Computed values

zinc-blende CdS in F-43m, N substituting for S, 1 in 16; PET-OMAD-S (machine-learned potential); substitution energy E_sub: 3.30 eV
In2S3 in R-3c; PBEsol, harmonic; maximum phonon frequency (PBEsol): 333 cm-1; largest imaginary phonon frequency from PBEsol (shown as negative, 0 if none): 0 cm-1; lowest optical phonon frequency at Γ (PBEsol, negative if imaginary): 62 cm-1; average In vibrational frequency (PBEsol): 112 cm-1; PBEsol rms displacement of In along one axis at 298 K: 0.106 angstrom
Tl2SnGeI6 in R3; optB86b-vdW; net magnetization: 0.00 μB/atom
Zn₂F₅ in Cmmm; r2SCAN+rVV10; ΔEf: -2.19 eV/atom